We ran r²SCAN on Sc2Sn (P63/mmc) and found that its plasma energy is 2.53 eV, its rms electron group velocity at E_F is 3.50 ×10⁵ m/s, its electrical resistivity times electron MFP is 27.9 ×10⁻¹⁶ Ω m², its ħω_p,min is 2.30 eV, its maximum plasma energy ħω_p is 2.94 eV and its resistivity scaling figure of merit ρλ for the best axis is 22.0 ×10⁻¹⁶ Ω m².